First-principles data

At the r2SCAN level, MgAuGa (P-62m) shows a reflectance (450 nm) of 63 %, a reflectance (550 nm) of 63 %, a reflectance (633 nm) of 66 % and a reflectance (650 nm) of 68 %.

At the PBE0 level, orthorhombic barium iron fluoride BaFeF4 (Cmc21) (remark: in its own antiferromagnetic order) shows a net moment of 0.00 μB/atom.

According to r²SCAN+U, rhombohedral copper manganese fluoride CuMnF6 (R-3) has a bulk over shear modulus of 1.37, a longitudinal sound speed of 4.35 km/s, a transverse sound speed of 2.65 km/s, a mean sound speed of 2.92 km/s, a Debye temperature of 386 K and a minimum lattice thermal conductivity of 1.1 W/(m K).

At the HSE06 level, tetragonal thallium copper bromide Tl3Cu2Br7 (I4/mmm) shows a calculated band gap with spin-orbit coupling of 0.00 eV.

At the r2SCAN level, cubic zirconium zinc oxide Zr3Zn2O (P4132) shows a log moment slope with log volume of 5.70 and a hydrostatic bulk modulus of 134 GPa.

According to HSE06+SOC, holes in BaZn(CO3)2 (R-3) (remark: The holes are so heavy that they may hop rather than move in bands, which the calculation assumes) has a highest power factor over relaxation time (300 K) of 16 ×10¹⁰ W/(m K² s), a highest power factor over relaxation time (600 K) of 17 ×10¹⁰ W/(m K² s) and a highest power factor over relaxation time (900 K) of 16 ×10¹⁰ W/(m K² s).

At the r2SCAN level, the (210) facet of orthorhombic CaScO(BO3) (Pnma) (terminated by 3 O over OB, from the bulk band edges) shows a surface electron affinity of 1.23 eV.

According to r2SCAN, Y2ScRh3 (P4/mmm) has a nearest neighbours (Sc–Rh) of 2.81 Å and a nearest neighbours (Y–Rh) of 2.93 Å.

At the r2SCAN level, tetragonal CaNi3Zn8 intermetallic (I41/amd) shows a density of 7.12 g/cm³, an energy above competing phases of 51 meV/atom, a cohesive energy of 2.55 eV/atom and a states at Fermi level of 0.48 per eV per atom.

According to r2SCAN, monoclinic calcium gold arsenide Ca2AuAs (P21/m) has a shear modulus of 32 GPa and a Young's modulus of 79 GPa.

At the r2SCAN level, cubic potassium platinum arsenide KPtAs (P213) shows an energy of formation of -0.65 eV/atom.

At the r2SCAN level, Be substituting for Si (site 4 of 8) in 24R-SiC (R3m) (12.5% Be) (remark: doubtful) shows a net spin moment of the cell of 0.464 μB and a largest spin moment on one atom of 0.185 μB.